{"compound": "Be2SnSiP4", "space_group": "I-4", "system": "(110) surface, ending in P over BeSi, from the bulk band edges", "method": "DFT-HSE06", "surface electron affinity (EA) [eV]": 4.30}
{"compound": "K2MnH6 (potassium manganese hydride)", "space_group": "Fm-3m, no. 225", "system": "(110) surface plane, 8.6 Å film", "method": "DFT-HSE06", "surface electron affinity (EA) [eV]": 2.21}